Simulation summary

ZnInAlO4 [Cmcm], holes by HSE06 with spin–orbit coupling -> Seebeck coefficient at 600 K (doping 1e+18 per cm³) 719 μV/K, Seebeck coefficient at 600 K (doping 1e+19 per cm³) 521 μV/K, Seebeck coefficient at 600 K (doping 1e+20 per cm³) 326 μV/K, Seebeck coefficient at 600 K (doping 1e+21 per cm³) 154 μV/K
Cs2AgYBr6 [Fm-3m] by hybrid DFT (HSE06) -> volume 36.6 Å³/atom